When tetragonal LuNi₂B₂C (lutetium nickel borocarbide) in I4/mmm, No. 139 is calculated with anisotropic Eliashberg theory in PBEsol, the T_c obtained by solving the anisotropic Eliashberg equations is 13.9 K. In experiments on LuNi2B2C (I4/mmm), the superconducting temperature is 16.6 K.